r2SCAN predicts that cubic Bi3Al5O12 (Ia-3d) has a stiffness matrix element C11 of 301 GPa, a stiffness matrix element C12 of 110 GPa and a stiffness matrix element C44 of 82.5 GPa.